Simulation summary

CsInP2O7 (P21/c), at 300 K
functional: r2SCAN
frequency below which heat is carried in 100 nm grains (50%): 60 cm-1

ScTaRu2 (#123)
functional: r2SCAN
volume: 16.0 Å³/atom

SrAu2Zn2In (P-3m1)
functional: r2SCAN
absorption of a small sphere in water (400 to 700 nm): 14 μm²/μm³
absorption of a small sphere in water (700 to 1350 nm): 3.2 μm²/μm³

AuF (#11), holes
functional: r2SCAN + spin-orbit coupling
remark: The undoped crystal's own electrons and holes change the coefficient by 10 μV/K or more up to 10²⁰ per cm³ at 300 K, up to 10²⁰ at 600 K and up to 10²⁰ at 900 K, and the second set's often at heavier doping and lower temperature too. Those values hang on the overlap, and on giving electrons and holes the same relaxation time. r2SCAN can close a real gap. HSE06 gives these bands a gap of 0.23 eV
highest power factor over relaxation time (300 K): 2.9 ×10¹⁰ W/(m K² s)
highest power factor over relaxation time (600 K): 6.3 ×10¹⁰ W/(m K² s)
highest power factor over relaxation time (900 K): 8.8 ×10¹⁰ W/(m K² s)

Mg7Ga (#187)
functional: r2SCAN
shear modulus: 20 GPa
Young's modulus: 52 GPa

RaInO3 (Pm-3m)
functional: r2SCAN, quasi-harmonic to first order
mean linear thermal expansion at 300 K by r2SCAN: 13.5 10⁻⁶/K
mean linear thermal expansion from 300 to 1000 K by r2SCAN: 15.0 10⁻⁶/K
mean Grüneisen parameter at 300 K by r2SCAN: 1.88
thermal pressure coefficient at 300 K by r2SCAN: 4.46 MPa/K

orthorhombic perovskite LaScO3
functional: PBEsol, with the gap widened to HSE06's
electronic permittivity with the gap widened to HSE06's: 4.3
static permittivity with the gap widened to HSE06's: 33.8

TiV2Rh5 (#55)
functional: r2SCAN
field gradient Vzz (Ti): 1.92 ×10²¹ V/m²
field gradient's asymmetry (Ti): 0.27
quadrupole coupling size (Ti): 11.5 MHz
highest NQR line (Ti): 2.44 MHz
field gradient Vzz (V): 0.65 ×10²¹ V/m²
field gradient's asymmetry (V): 0.51

CuGa3P2Te2 (#115)
functional: WC
bulk modulus: 67 GPa

KErTe2(0001)/OsP2(010)
functional: r2SCAN+rVV10 with HSE06 band edges
remark: 4f levels left out
valence offset (film less substrate): 1.58 eV
conduction offset (film less substrate): 1.85 eV

film of Fe(110) on Ta-terminated tungsten carbide-structured TaN(10−11)
functional: r2SCAN+rVV10
work of separation: 4.31 J/m²
work of adhesion (at most twice the metal's surface energy): 4.31 J/m²
contact angle: 59 degrees
spacing: 2.18 Å

HfV2B6 (#162), Ga_{B}, substitution level 1/18
functional: MACE-MPA-0 (machine-learned potential)
substitution energy: 3.73 eV

Ru5GaGe4 (#123)
functional: r2SCAN
remark: metallic, and in good metals electrons carry most of the heat
bulk over shear modulus: 3.52
longitudinal sound speed: 5.50 km/s
transverse sound speed: 2.49 km/s
mean sound speed: 2.81 km/s
Debye temperature: 351 K
minimum lattice thermal conductivity: 1.0 W/(m K)

KH2I (#59)
functional: r2SCAN
remark: without LO-TO splitting
highest zone-center phonon frequency: 4409 cm-1

Ti3Sb (#139), neutral O_{i}, supercell of 36 atoms
functional: PBEsol+DMFT
largest lasting moment of a d shell in the paramagnet: 0.580 μB
largest instantaneous moment of a d shell: 1.748 μB

Ti3ZnN (#194)
functional: r2SCAN
volume: 13.6 Å³/atom

Ti2CuAl3 (#166)
functional: r2SCAN
bulk modulus: 127 GPa

Bi2Te2Se(0001) covered by Tb2O2Te(103)
functional: r2SCAN+rVV10
work of separation: 0.41 J/m²
shortest distance across: 3.07 Å

BaSrRhH5 (Imm2), +2.4% uniaxial strain along [100]
functional: PBEsol
mean electron effective mass: 0.69 m_e

Li2La2Rh4B (I4/mmm)
functional: r2SCAN
colour CIELAB (L*): 76
colour CIELAB (a*): 1
colour CIELAB (b*): -3
colour CIELAB (C*): 3

ordered CaSe0.25S0.75 (#13), 600 K
functional: r2SCAN
lattice thermal conductivity within one 100 nm grain (a): 3.1 W/(m K)
lattice thermal conductivity within one 100 nm grain (b): 2.9 W/(m K)
lattice thermal conductivity within one 100 nm grain (c): 3.3 W/(m K)

K2MgGeTe4 (#121)
functional: r2SCAN+rVV10
electron density of states mass: 0.37 m_e
effective density of conduction states at 300 K: 5.5e+18 per cm³
distance to the next conduction band: 2.57 eV
hole mass: 0.72 m_e
hole density of states mass: 2.2 m_e
effective density of valence states at 300 K: 8.2e+19 per cm³

BaSrMgS3 (#62), 600 K
functional: r2SCAN+rVV10
median free path (heat carriers): 15 nm
median speed (heat carriers): 2.5 km/s
median lifetime (heat carriers): 6.0 ps

Tb(SeO3)Cl (#62), 300 K
functional: r2SCAN
lattice thermal conductivity within one 100 nm grain (a): 0.86 W/(m K)
lattice thermal conductivity within one 100 nm grain (b): 2.7 W/(m K)
lattice thermal conductivity within one 100 nm grain (c): 1.4 W/(m K)